{"compound": "AlCoSi", "space_group": "P4/nmm, tetragonal", "method": "HSE06 hybrid DFT", "unit cell volume [Å³]": 77.19, "number of atoms in the cell": 6, "volume per atom [Å³]": 12.87}
{"compound": "HfSeTe", "space_group": "P21/m, monoclinic", "method": "r2SCAN+rVV10", "volume of the conventional unit cell [Å³]": 171.8, "number of atoms in the cell": 6}